interface between TaB2 and c-BN(110)
functional: r²SCAN with HSE06 band edges
remark: this method failed its lab check
Φ_Bn: 3.15 eV
Φ_Bp: 2.63 eV

chalcopyrite As2MgSn
functional: r²SCAN+rVV10
lattice thermal conductivity along the a axis at 300 K from the Boltzmann transport equation with r2SCAN: 12.90 W/m-K
b-axis lattice thermal conductivity at 300 K from the Boltzmann transport equation with r2SCAN: 12.90 W/m-K
c-axis lattice thermal conductivity at 300 K from the Boltzmann transport equation with r2SCAN: 13.43 W/m-K
Λ at κ_cum/κ_L = 0.5 (r2SCAN phonon BTE, 300 K): 281.9 nm
κ_L (avg., isotopically pure, 300 K, r2SCAN-BTE): 13.33 W/m-K
four-phonon scattering rate of heat-carrying phonons normalized to their total rate at 300 K (Boltzmann equation, r2SCAN functional): 11.0 %

CaY2Te4 in P2/m
functional: r²SCAN+rVV10
largest eigenvalue of κ_lat (r2SCAN, phonon BTE, T = 300 K): 4.71 W/m-K

AgBa2Mg3Sn4 in P-4m2
functional: r2SCAN meta-GGA
CIE 1976 lightness: 73
CIELAB red-green coordinate a*: -2
b* coordinate in CIELAB colour space: -8
C*: 8

O15Sc16 in R-3m
functional: r2SCAN meta-GGA
G: 99 GPa
tensile modulus: 251 GPa

In2MoO6 in P4_2/mnm, O_i, under the most favorable growth conditions for the defect
functional: r²SCAN with HSE06 band edges
remark: further charges may be stable
formation energy at the VBM for charge state 0: 2.87 eV
formation energy at the VBM for charge state -1: 5.37 eV
formation energy at the VBM for charge state -2: 6.99 eV

C2H12FeN10O6 in P-1
functional: r²SCAN+rVV10
solar energy absorption of an opaque layer: 88 %
VLT (10 nm film): 94 %
hyperbolic bandwidth: 0.53 eV
mean imaginary part of the interband dielectric function from 800 to 2500 nm: 0.08

LiHf3Si3 in C2/m
functional: r2SCAN meta-GGA
G: 91 GPa
tensile modulus: 223 GPa

interface between WSi2 and BAs(110)
functional: r2SCAN meta-GGA
energy per unit interface area: 2.10 J m-2

Br9Rb3Rh2 in P6_3/mmc, temp. 300 K
functional: r²SCAN+rVV10
a-axis lattice thermal conductivity: 0.35 W/m-K
κ_L along b: 0.35 W/m-K
LTC along the c-axis: 0.38 W/m-K

delafossite CuLaO2, Zr_La
functional: DD-RSH-CAM
(−/+) charge transition level above the VBM: 4.15 eV
(−/+) charge transition level below the CBM: 0.61 eV

Hf3MnRh2 in P4/mmm
functional: r2SCAN meta-GGA
interband ε_2 at 0.5 eV: 36
interband ε_2 at 0.75 eV: 25
interband ε_2 at 1 eV: 22
interband ε_2 at 1.25 eV: 24
interband ε_2 at 1.5 eV: 23
interband ε_2 at 2 eV: 17